First-principles data

Ga2Sc13 (P-1); DFT-r2SCAN; net moment: 0.05 μB/atom
MnFeAl (I4mm); DFT (LDA); net moment: 0.00 μB/atom
Al2TlPd2Ir (P4/nmm); DFT-r2SCAN; net moment: 0.00 μB/atom
Re2NbTa2 (I4/mmm); DFT-r2SCAN; net moment: 0.00 μB/atom
maricite NaNiPO4 (Pnma); r2SCAN+U; net moment: 0.00 μB/atom
AgCuCe2O2S2 (P2_1/m), m/n superlattice, m = 2, n = 2; DFT-PBEsol; net moment: 0.19 μB/atom
Ga3Co4Mn (Pmmm), biaxially strained by +2.4% in the (100) plane; N12; net moment: 0.59 μB/atom
GaAlFe4Ti2 (P4/mmm), m/n superlattice, m = 1, n = 1; DFT-r2SCAN; net moment: 0.17 μB/atom
Co3MnSe4 (P-43m); DFT-r2SCAN (remark: doubtful); net moment: 0.50 μB/atom
BeGdRbS3 (Cmcm); r2SCAN+rVV10; net moment: 0.00 μB/atom
Cr4WV3 (P4/mmm); DFT-r2SCAN; net moment: 0.00 μB/atom
MnPo2 (P-3m1); r2SCAN+rVV10; net moment: 1.07 μB/atom
Al2PtRh2IrMn2 (P-4m2), ordered, space group P-4m2, 67% unlike pairs; DFT-r2SCAN; net moment: 1.14 μB/atom
ReBr2Cl2 (Fdd2); r2SCAN+rVV10; net moment: 0.00 μB/atom
NaVH3BP2O10 (C2/c); r2SCAN+U; net moment: 0.00 μB/atom
FeCoAl2 (I41/amd); DFT (LDA); net moment: 0.11 μB/atom
titanium(IV) telluride (R3m); r2SCAN+rVV10; net moment: 0.00 μB/atom
Rh3CoO6 (P-3m1); r2SCAN+U (remark: the magnetic order is undecided); net moment: 0.00 μB/atom
hübnerite (manganese tungsten oxide); r2SCAN+U+rVV10; net moment: 0.00 μB/atom
Au2Y3La2 (C2/m); DFT-r2SCAN; net moment: 0.00 μB/atom
Rb10Pt9S14 (R3m); DFT-r2SCAN; net moment: 0.00 μB/atom
Ta2FeS6 (C2/m); r2SCAN+rVV10; net moment: 0.00 μB/atom
Ca2Y3Ge3 (P63/mcm); DFT-PBEsol (remark: the magnetic order is undecided); net moment: 0.08 μB/atom
NdHI2 (P6_3/mmc), +2.25% shear deformation between [11-20] and [0001]; MS-PBEl; net moment: 0.75 μB/atom